Computed values

We ran r2SCAN+rVV10 on magnesium dibromide (MgBr₂) (space group Fd-3m) and found that its magnetic moment is 0.00 μB per formula unit.